According to r2SCAN+rVV10, K3BiSe3 (space group P213, cubic) has an average on-site harmonic force constant for potassium of 32 N/m, an average on-site harmonic force constant for bismuth of 135 N/m and an average on-site harmonic force constant for selenium of 69 N/m.
According to r²SCAN, Mg2OSe (space group Pmmn, orthorhombic) has an average on-site harmonic force constant for magnesium of 124 N/m, an average on-site harmonic force constant for oxygen of 184 N/m and an average on-site harmonic force constant for selenium of 102 N/m.